DFT results

According to r²SCAN with HSE06 band edges, cobalt replacing zinc (CoZn) in trirutile zinc tantalate (remark: further charges may be stable) has a number of unpaired spins in charge state +3 of 2, a number of unpaired spins in charge state +2 of 1, a number of unpaired spins in charge state +1 of 4, a number of unpaired spins in charge state 0 of 3 and a number of unpaired spins in charge state -1 of 2. At the HSE level, In₂Fr₂As₂O in C2/m shows a calculated Eg of 1.47 eV.